DFT results

Sn2Pd6P (P-62m) by DFT-r2SCAN -> distance to the convex hull 4 meV per atom, E_coh per atom 4.37 eV/atom, N(E_F) 0.19 per eV per atom, unrenormalised electronic heat capacity coefficient 3.96 mJ/(mol K²), mass per unit volume 10.41 g/cm³, formation energy with SOC -0.532 eV/atom
MnNb2Ta (I4/mmm) by DFT-r2SCAN -> distance to the convex hull 103 meV per atom, E_coh per atom 5.98 eV/atom, N(E_F) 0.67 per eV per atom, unrenormalised electronic heat capacity coefficient 6.32 mJ/(mol K²), mass per unit volume 10.86 g/cm³, formation energy with SOC 0.032 eV/atom
RuCo3Zr2 (P6_3/mmc) by DFT-r2SCAN -> distance to the convex hull 112 meV per atom, E_coh per atom 5.58 eV/atom, N(E_F) 0.81 per eV per atom, unrenormalised electronic heat capacity coefficient 11.46 mJ/(mol K²), mass per unit volume 8.72 g/cm³
Pd8Fe2Zr (C2/m) by DFT-r2SCAN -> distance to the convex hull 44 meV per atom, E_coh per atom 4.71 eV/atom, N(E_F) 0.55 per eV per atom, unrenormalised electronic heat capacity coefficient 14.2 mJ/(mol K²), mass per unit volume 10.59 g/cm³
Al8Mn4Ca (I4/mmm) by DFT-r2SCAN -> distance to the convex hull 16 meV per atom, E_coh per atom 3.66 eV/atom, N(E_F) 0.44 per eV per atom, unrenormalised electronic heat capacity coefficient 13.5 mJ/(mol K²), mass per unit volume 3.81 g/cm³
RuTh6Te2 (P-62m) by r2SCAN+rVV10 -> distance to the convex hull 12 meV per atom, E_coh per atom 6.25 eV/atom, N(E_F) 1.02 per eV per atom, unrenormalised electronic heat capacity coefficient 21.69 mJ/(mol K²), mass per unit volume 11.33 g/cm³, formation energy with SOC -0.716 eV/atom
Al2Ga2Ag5 (C2/m) by DFT-r2SCAN -> distance to the convex hull 89 meV per atom, E_coh per atom 2.98 eV/atom, N(E_F) 0.28 per eV per atom, unrenormalised electronic heat capacity coefficient 6.03 mJ/(mol K²), mass per unit volume 7.96 g/cm³
Ti2InAl (Pmmn) by DFT-r2SCAN -> distance to the convex hull 62 meV per atom, E_coh per atom 4.13 eV/atom, N(E_F) 0.51 per eV per atom, unrenormalised electronic heat capacity coefficient 4.76 mJ/(mol K²), mass per unit volume 5.54 g/cm³
C36 Mg2Th (P6_3/mmc) by DFT-r2SCAN -> distance to the convex hull 3 meV per atom, E_coh per atom 3.12 eV/atom, N(E_F) 0.79 per eV per atom, unrenormalised electronic heat capacity coefficient 5.58 mJ/(mol K²), mass per unit volume 5.96 g/cm³, formation energy with SOC -0.009 eV/atom [lab value: Mg2Th (phase not stated): formation enthalpy = -0.108 eV/atom (298 K)]
OsCoKP2 (I-4m2) by DFT-r2SCAN -> distance to the convex hull 0.0 meV per atom, E_coh per atom 4.66 eV/atom, N(E_F) 0.33 per eV per atom, unrenormalised electronic heat capacity coefficient 3.90 mJ/(mol K²), mass per unit volume 6.06 g/cm³, formation energy with SOC -0.561 eV/atom
In4PdNiBa2 (Amm2) by DFT-r2SCAN -> distance to the convex hull 45 meV per atom, E_coh per atom 3.35 eV/atom, N(E_F) 0.48 per eV per atom, unrenormalised electronic heat capacity coefficient 9.04 mJ/(mol K²), mass per unit volume 6.99 g/cm³
Al3MnV12 (Pmmm) by DFT-r2SCAN -> distance to the convex hull 77 meV per atom, E_coh per atom 4.54 eV/atom, N(E_F) 0.82 per eV per atom, unrenormalised electronic heat capacity coefficient 30.9 mJ/(mol K²), mass per unit volume 5.75 g/cm³